DFT results

With PBE, we obtain for AlAg (space group P4/mmm, #123) a volume of the unit cell (Z = 1) of 33.98 Å³.